Simulation summary

- AlP(110)/CuInS₂(110), lattice match 2: HSE (remark: this method missed its lab check) valence band offset of AlP with respect to CuInS₂ -0.47 eV, conduction band offset of AlP with respect to CuInS₂ 0.60 eV
- Cmc21 Sr2Nb2O7(010) on Fd-3m Ge(110), fit 2: r²SCAN+rVV10 with HSE06 band edges valence band offset of Sr₂Nb₂O₇ with respect to Ge -4.06 eV, conduction band offset of Sr₂Nb₂O₇ with respect to Ge -0.683 eV
- Ca₄P₂O(110)/TiCoSb(110): r²SCAN+rVV10 with HSE06 band edges valence band offset of Ca₄P₂O with respect to TiCoSb -0.51 eV, conduction band offset of Ca₄P₂O with respect to TiCoSb 0.12 eV
- SrTiO₃(100)/RbF(100): r²SCAN+rVV10 with HSE06 band edges valence band offset of SrTiO₃ with respect to RbF 2.68 eV, conduction band offset of SrTiO₃ with respect to RbF -1.72 eV
- YN(100)/CsPbF₃(100): r²SCAN+rVV10 with HSE06 band edges valence band offset of YN with respect to CsPbF₃ 0.700 eV, conduction band offset of YN with respect to CsPbF₃ -0.997 eV
- Tm₂O₂S(0001)/SrTa₂O₆(101): r²SCAN+rVV10 with HSE06 band edges (remark: 4f levels left out) valence band offset of Tm₂O₂S with respect to SrTa₂O₆ 1.24 eV, conduction band offset of Tm₂O₂S with respect to SrTa₂O₆ 0.566 eV
- ZnSe(110)/InP(110): HSE valence band offset of ZnSe with respect to InP -0.51 eV
- Pm-3m BaZrO3(100) on Im-3 IrP3(100): r²SCAN+rVV10 with HSE06 band edges valence band offset of BaZrO₃ with respect to IrP₃ -2.77 eV, conduction band offset of BaZrO₃ with respect to IrP₃ 1.21 eV
- BaS₃(100)/Rb₂TeCl₆(111): r²SCAN+rVV10 with HSE06 band edges valence band offset of BaS₃ with respect to Rb₂TeCl₆ 1.65 eV, conduction band offset of BaS₃ with respect to Rb₂TeCl₆ 1.03 eV
- BaZrO₃(100)/Bi₂Se₃(0001): r²SCAN+rVV10 with HSE06 band edges valence band offset of BaZrO₃ with respect to Bi₂Se₃ -0.751 eV, conduction band offset of BaZrO₃ with respect to Bi₂Se₃ 3.71 eV
- P41212 SiO2(001) on P42/mnm SnO2(100): r²SCAN+rVV10 with HSE06 band edges valence band offset of SiO₂ with respect to SnO₂ 0.0324 eV, conduction band offset of SiO₂ with respect to SnO₂ 4.74 eV
- SnS₂(0001)/SrO(100): r²SCAN+rVV10 with HSE06 band edges valence band offset of SnS₂ with respect to SrO -1.25 eV, conduction band offset of SnS₂ with respect to SrO -3.75 eV
- Bi₂Sn₂O₇(110)/SiGe(110): r²SCAN+rVV10 with HSE06 band edges valence band offset of Bi₂Sn₂O₇ with respect to SiGe -2.55 eV, conduction band offset of Bi₂Sn₂O₇ with respect to SiGe -0.0481 eV
- Li₂O(111)/BaMg₂Bi₂(0001), lattice match 2: r²SCAN+rVV10 with HSE06 band edges valence band offset of Li₂O with respect to BaMg₂Bi₂ -3.37 eV, conduction band offset of Li₂O with respect to BaMg₂Bi₂ 2.73 eV
- Ag₃AsS₃(11-20)/KErS₂(0001): r²SCAN+rVV10 with HSE06 band edges (remark: 4f levels left out) valence band offset of Ag₃AsS₃ with respect to KErS₂ -0.80 eV, conduction band offset of Ag₃AsS₃ with respect to KErS₂ -2.22 eV
- PtO₂(100)/ZnSe(110): r²SCAN+rVV10 with HSE06 band edges valence band offset of PtO₂ with respect to ZnSe -0.47 eV, conduction band offset of PtO₂ with respect to ZnSe -0.70 eV